Simulation summary

Q: What does DFT (PBE) give for OsPTe in P2<sub>1</sub>/c (spin-paired calculation)?
A: The mass density is 10.10 g/cm³ and the energy of cohesion is 5.12 eV/atom.

Q: What does DFT (PBEsol) give for B1 MgS?
A: The Poisson's ratio (Hill) is 0.217, the longitudinal wave velocity of the polycrystalline aggregate is 7.524 km s⁻¹, the transverse wave speed c<sub>T</sub> in a polycrystalline solid is 4.524 km s⁻¹ and the Debye temperature (elastic) is 575.4 K.

Task: estimate the DFT (r2SCAN) result for NiPtS2 in P42/m.
Answer: mass density 8.32 g/cm³, E<sub>compound</sub> − E<sub>competing</sub> phases 41 meV atom⁻¹ and energy of cohesion 4.54 eV/atom

Q: What does DFT (PBEsol) give for Ba4SeO3 in Pm-3m?
A: The electron band mass is 0.45 m_e.

Q: What does DFT (r2SCAN) give for TaHfC<sub>2</sub> (tantalum hafnium carbide) in P-3m1?
A: The density of states N(E) averaged over approximately E<sub>F</sub> ± 0.2 eV is 0.257 states/eV per atom and the mean Fermi speed is 6.743 10⁵ m/s.

Task: estimate the r2SCAN+rVV10 result for BiSb<sub>2</sub>AsO<sub>6</sub> in P2<sub>1</sub>.
Answer: formation energy from the elements -1.37 eV/atom

Q: What does r2SCAN+D4 give for Li<sub>2</sub>CdO<sub>2</sub> (lithium cadmium oxide) in P-4m2?
A: The volume is 11.0 Å³/atom.

Q: What does DFT (PBE) give for the Zr-Co compound ZrCo<sub>5</sub> in F-43m?
A: The maximum local magnetic moment is 1.72 μ_B, the saturation magnetisation μ_0M_s is 1.02 T, the magnitude of the spin polarisation P at the Fermi energy is 69 % and the lowest energy among non-FM spin configurations, referenced to FM is 102 meV per magnetic atom.

Q: What does phonons alone in r2SCAN, at 300 K give for the Th-Au-Sn compound ThAuSn in P3m1?
A: The electron mean free path λ at 300 K (r2SCAN) is 5.1 nm.

Q: What does PBEsol+DMFT at 600 K with a fixed double counting, paramagnetic give for CrNiP (chromium nickel phosphide) in P-62m (double counting: fixed, kelvin: 600)?
A: The paramagnetic DMFT band gap is 0.0 eV, the maximum single-axis long-lived local moment of the paramagnetic phase from DMFT is 2.5 μ_B and the largest instantaneous local magnetic moment along one axis from DMFT is 3.03 μ_B.

Task: estimate the DFT (PBEsol) result for the Co-Cu-Al compound CoCuAl<sub>3</sub> in P3m1.
Answer: lowest q = 0 optical phonon frequency ν<sub>opt</sub> (minus sign if imaginary) 182.7 cm⁻¹, e-ph resistivity at 300 K (I ∥ ab) 5.765 μΩ·cm, phonon resistivity ρ<sub>ph</sub> parallel to c at T = 300 K 9.335 μΩ·cm, electron-phonon coupling constant λ 0.134 and electronic mean free path ℓ at 300 K 25.24 nm

Task: estimate the DFT (r2SCAN) result for Cu<sub>3</sub>Zr<sub>5</sub>Te<sub>12</sub> (copper zirconium telluride) in P2/m.
Answer: volume 30.0 Å³/atom